Within G0W0 from r2SCAN, CuFeO3 (space group R-3, #148) is found to have a minimum spin-conserving direct band gap (r2SCAN+G0W0) of 0.92 eV, an exchange splitting of the conduction band minimum from G0W0 on top of r2SCAN of 0.69 eV and an exchange splitting of the valence band maximum from G₀W₀ on top of r²SCAN of 0.54 eV.